DFT results

CrAs2F (#5); r2SCAN; Bader volume averaged over Cr sites 11.4 Å³; Bader volume averaged over As sites 24.4 Å³; Bader volume averaged over F sites 12.8 Å³
HfSi(001) on top of CaCd2As2(0001); r2SCAN+rVV10 (remark: this method failed a lab check: work of separation); W_sep 1.48 J/m2
CaFeF6 (P-1); r2SCAN+U shifted to the HSE06 gap; calculated absorption onset relative to the band gap 0.10 eV; threshold energy for direct absorption of 10 per micrometer 3.79 eV; linear absorption coefficient (direct transitions, 589 nm) 0.00 per μm; ideal solar conversion efficiency of a 0.5 micron thick PV cell without phonon-assisted absorption 7.0 %
RbAg2IrCl8 (#2); r2SCAN+rVV10; (ρλ)_max (worst transport axis) 213 ×10⁻¹⁶ Ω m²; current spin polarization -97 %
CaZrV2O8 (#119), substitutional aluminum impurity at the zirconium site (Al_Zr), under the most favorable growth conditions for the defect; r2SCAN with HSE06 band edges; formation energy (E_F = E_g/2) 2.97 eV
crystalline Mo3ZrN4–a-HfO2 interface, with 4.5 interfacial O atoms per nm²; r2SCAN (remark: a learned potential made the glass); electrode work function (WF) after interface cleavage 5.720 eV
MgAgAu4 (C2/m); r2SCAN; Ag 4d electron count per atom (filled states) 9.9; occupied Ag 4d band centre relative to E_F -4.86 eV; Au 5d electron count per atom (filled states) 9.8; occupied Au 5d band centre relative to E_F -4.55 eV
Ag2AuAsS4 (I-4), electrons; HSE06 + spin-orbit coupling; peak thermoelectric power factor per relaxation time at 900 K for a thermopower magnitude of 100 μV/K or more 7.4 ×10¹⁰ W/(m K² s)
In4GaAs4Sb (I-4m2), +0.75% biaxial strain in the (001) plane; r2SCAN; lowest optical-branch frequency at the BZ center (negative for an imaginary mode) 37.83 cm-1
InTeCl (#14); r2SCAN+rVV10; nearest-neighbour In–Cl distance 2.41 Å; nearest-neighbour In–Te distance 2.78 Å
NASICON NaZr2(PO4)3; r2SCAN; shear modulus 50.0 GPa; modulus of elasticity in tension 127 GPa; Poisson coefficient 0.28; density 3.17 g/cm³; bulk modulus (K) 89.7 GPa; universal anisotropy index A^U 0.37 [experiment: density = 3.22 g/cm³ (single crystal, X-ray density, X-ray diffraction)]
non-crystalline Ge–Sb–Te–Se (10 at.% Ge, 25 at.% Sb, 10 at.% Te and 55 at.% Se); r2SCAN with HSE06's shift (remark: a learned potential made the glass); refractive index at 1550 nm 3.069